Zr10In3Sb3 (P-62m) by r2SCAN meta-GGA → density of electronic states at ε_F 0.48 per eV per atom